DFT results

crystal, symmetry, functional, result
orthorhombic TaVO5, Cmmm, PBE, unit cell volume (28 atoms) 489.4 Å³
chalcopyrite-type ZnSiP2, -, GAM, unit cell volume 306.3 Å³; number of atoms in the cell 16; volume per atom 19.14 Å³
ZrPdCu, P4/nmm, r2SCAN+rVV10, unit cell volume 97.02 Å³; number of atoms in the cell 6; volume per atom 16.17 Å³
Pb2ZnSnTe4, P4/mmm, vdW-DF-cx, unit cell volume (8 atoms) 251.6 Å³; volume per atom 31.45 Å³
tetragonal MgHfCu2, P4/mmm, r2SCAN, unit cell volume (4 atoms) 64.92 Å³
triclinic LiTaW2B6, P-1, PBE, unit cell volume (20 atoms) 188.4 Å³
orthorhombic Zn3STe2, Imm2, HSE06, unit cell volume 308.4 Å³; number of atoms in the cell 12
Sc6SeS4, C2/m, r2SCAN, unit cell volume 420.9 Å³; number of formula units Z 2